formula & method & Drude plasma frequency [eV] \\
\hline
cubic MoSrO3 & r2SCAN, from the optical spectrum & 3.35 \\